orthorhombic Ca₃Pd₂Al₉ (Immm, orthorhombic) by r2SCAN → elastic tensor component C11 156 GPa, elastic tensor component C12 46.6 GPa, elastic tensor component C13 37.7 GPa, elastic tensor component C22 129 GPa, elastic tensor component C23 38.8 GPa, elastic tensor component C33 130 GPa